Calculated properties

* BaLa2Se3 (P-3m1, trigonal): PET-MAD-S 1.6 (machine-learned potential) cell volume V (6 atoms) 183.7 Å³, volume per atom 30.62 Å³
* DyAgTe2 (P-421m): r²SCAN+rVV10 cell volume V 232.2 Å³, number of formula units Z 2